r²SCAN+rVV10 with HSE06 band edges run on P6/mmm LaGa2(10-12)/I-42d AgAlSe2(101) stack (remark: this method failed a lab check: a barrier's change between two metals on one substrate) finished: ΦBn = 0.45 eV, ΦBp = 1.86 eV
r2SCAN meta-GGA run on Fe2K3H9 (space group P6_3/mmc, No. 194) finished: nearest-neighbour Fe–H distance = 1.55 Å, nearest-neighbour K–H distance = 2.80 Å
r2SCAN meta-GGA run on glassy CaMgSiO (atomic ratio Ca:Mg:Si:O = 10:10:20:60), Ti(Mg) center, configurational average over sites, EF − E_VBM = 0 eV, elemental reservoirs ω-Ti (P6/mmm) and hcp Mg (P6_3/mmc) (remark: the same calculation in HSE06 failed its lab check; a learned potential made the glass) finished: E_form for charge state +2 = -3.86 eV, E_form for charge state +1 = -1.78 eV, E_form for charge state 0 = 1.83 eV, E_form for charge state -1 = 6.07 eV
r2SCAN meta-GGA run on Li4P3 (space group Pnma, No. 62) finished: average Bader volume of Li = 3.7 Å3, average Bader volume of P = 31.7 Å3
r²SCAN + SOC run on AlRu3La2 (space group P6_3/mmc, No. 194) finished: spin contribution to the magnetization = 0.20 T
r2SCAN meta-GGA run on Zn2Mg3 (space group P4_2/mnm, No. 136) finished: principal EFG component Vzz at the Zn site = 1.87 ×10²¹ V/m², ηQ(Zn) = 0.58, abs(CQ) for Zn = 5.53 MHz, position of the highest-frequency peak in the zinc NQR spectrum = 1.57 MHz
r2SCAN meta-GGA run on CuCo2Hf2 (space group Immm, No. 71) finished: rigidity modulus = 51.5 GPa, Young's modulus = 140 GPa, transverse contraction ratio = 0.36, calculated density = 11.9 g/cm³, hydrostatic bulk modulus = 162 GPa, A^U = 0.36
r²SCAN+D3(BJ) run on MoTaS2Se2 (space group P-6m2) finished: atomic volume = 20 Å^3/atom
r2SCAN meta-GGA run on GaCuSi2As4 (space group I-4, No. 82), (121)-oriented surface finished: E_surf = 0.8 J m-2
r2SCAN meta-GGA run on Bi2SnMg8 (space group C2/m, No. 12) finished: spectral position of the reflectivity minimum = 740 nm, reflectance at the dip minimum = 65 %
r²SCAN+rVV10 run on Ge4Se9 (space group Pca2_1, No. 29) finished: calculated density = 4.38 g/cm³, energy above the convex hull of competing phases = 6 meV per atom, atomisation energy per atom = 3.39 eV/atom
r²SCAN+D3(BJ) run on Sn2NbS6 (space group R-3, No. 148) finished: E_f = -0.7 eV/atom